First-principles data

Crystal, Symmetry, Method, Result
ZnSe, P4/nmm, r²SCAN+D4, cell volume 90.29 Å³; number of formula units Z 2; volume per atom 22.57 Å³
LiNbN₂, P6₃/mmc, r²SCAN, cell volume V 84.88 Å³; number of formula units Z 2